Computed values

Q: What does HSE06 + spin-orbit coupling give for electrons in Ba2TeSe3 (Immm)?
A: The Seebeck coefficient at 300 K (doping 1e+18 per cm³) is -3 μV/K, the Seebeck coefficient at 300 K (doping 1e+19 per cm³) is -2 μV/K and the Seebeck coefficient at 300 K (doping 1e+20 per cm³) is 3 μV/K.

Q: What does r2SCAN give for ordered Hf0.5Ti0.5Si (P2_1/m)?
A: The unscreened plasma energy of free electrons is 2.66 eV, the least unscreened plasma energy over polarisations is 2.59 eV, the lowest plasmon is 18.78 eV, the sunlight absorbed by an opaque piece is 46 %, the daylight through a 10 nm film is 27 % and the width of hyperbolic range is 0.00 eV.